DFT results

compound; theory; interlayer distance at the interface [Å]
graphite-structured C(0001) with a CoAl(110) overlayer; r2SCAN+rVV10; 3.67
Sn(100) on CaTiO3(100) (orthorhombic perovskite structure); r2SCAN+rVV10; 2.21
Ag(111) on TiC(110) (rock salt structure); r2SCAN+rVV10; 2.12
ZrSiO4(100) with a TiN(001) overlayer; r2SCAN+rVV10; 2.06